crystal & space group & method & remark & result \\
\hline
Cd$_3$Ga$_2$Se$_6$ & R3, No. 146 & r2SCAN & - & magnetic moment 0.00 μB per formula unit \\
FeIr$_4$Cd$_3$ & P4/mmm, No. 123 & PBEsol & another spin order may be lower & net magnetic moment per f.u. 3.95 μ_B \\